First-principles data

Compound, Symmetry, Theory, Conventional cell volume [Å³], Number of atoms in the cell
BaSr2CaZn, P4/mmm, DFT (PBEsol), 225.8, 5